First-principles data

Crystal	Symmetry	System	Method	Remark	Result
Sc3Hf2N4	C2/m	-	r²SCAN	-	mean atomic volume 13 Å³/atom
MgLa₂FeSe₆	R3̄	-	HSE06	-	calculated energy gap 0.0 eV
NaCaMnBr₆	P312	-	r²SCAN+U+rVV10	-	mean atomic volume 29 Å³/atom
sodium selenoantimonate (Na₃SbSe₄)	I4̄3m	at the lattice parameters of Na₃SbS₄	PBEsol	doubtful	static k value 12
normal spinel magnesium orthostannate	-	evaluated at temperature T = 300 K	r²SCAN	-	lattice heat conductivity 28 W m-1 K-1; isotope-pure lattice thermal conductivity (LTC) 29 W m-1 K-1; phonon thermal conductivity κph in grains of size 100 nm 13 W m-1 K-1; lattice thermal diffusivity αL 10 mm²/s; constant-volume heat capacity 2.73 MJ/(m³ K); specific-heat-weighted anharmonic phonon linewidth in percent of frequency 1.1
Ta₁₁Mo	Immm	-	r²SCAN+SOC	-	near-Fermi-level density of states (DOS, window half-width ≈ 0.4 eV) 1.193 states/eV per atom
ordered Mg₀.₅Cd₀.₅Se	Cm	-	r²SCAN+rVV10	-	average Bader volume of Mg 6.9 Å^3; average Bader volume of Cd 21.8 Å^3; average Bader volume of Se 40.1 Å^3
La2Ir4Ge3As	P-4m2	-	r²SCAN	-	bulk modulus B 163 GPa